NiAs-type SnPt(0001) surface (P6_3/mmc, hexagonal), top layer half a plane of Sn, then Pt / r2SCAN / mean tensile surface stress (τ11 + τ22)/2 1.2 N/m
VAg2F6(101) surface (P4_2/mnm, tetragonal), top layer Ag, then F / r2SCAN+U / mean tensile surface stress (τ11 + τ22)/2 0.1 N/m